First-principles data

According to PBEsol, Ba4Te3S (Pm-3m) has a volume of the conventional unit cell of 317.9 Å³ and a number of formula units Z of 1.
At the optB86b-vdW level, SnC2NH8I3 (Pm) shows a volume of the conventional unit cell of 263.0 Å³ and a number of formula units Z of 1.
At the PBE level, Mg2In5Ga (P4/mmm) shows a volume of the conventional unit cell of 196.2 Å³ and a number of formula units Z of 1.
At the HSE06 level, SrLuPt2Ga2 (P-3m1) shows a volume of the conventional unit cell of 129.7 Å³ and a number of atoms in the cell of 6.
At the PBEsol level, AgSn5 (Cmmm) shows a volume of the conventional unit cell (12 atoms) of 296.9 Å³ and a volume per atom of 24.74 Å³.
At the PET-OMAD-S (machine-learned potential) level, Sc3Ir2Zn (P4/mmm) shows a volume of the conventional unit cell (Z = 1) of 100.6 Å³.
At the rev-vdW-DF2 level, Bi2TeSe3Cl8 (P1) shows a volume of the conventional unit cell (Z = 1) of 426.3 Å³.
At the r2SCANh level, LiCuBeS2 (Fdd2) shows a volume of the conventional unit cell of 611.2 Å³ and a number of formula units Z of 8.
According to PBEsol, LaInSb2Te6 (Imm2) has a volume of the conventional unit cell of 644.2 Å³ and a number of formula units Z of 2.
At the PET-MAD-S 1.6 (machine-learned potential) level, Si2CGe (P-4m2) shows a volume of the conventional unit cell (4 atoms) of 59.82 Å³.
According to r2SCAN, Cd5S4Se (Cm) has a volume of the conventional unit cell (20 atoms) of 520.7 Å³ and a volume per atom of 26.04 Å³.
According to LDA, ZrGe (Cmcm) has a volume of the conventional unit cell of 142.8 Å³ and a number of atoms in the cell of 8.